First-principles data

r2SCAN meta-GGA predicts that ZnAl₂SiN₄ (#31) has a cell volume V of 165.4 Å³ and a number of atoms in the cell of 16.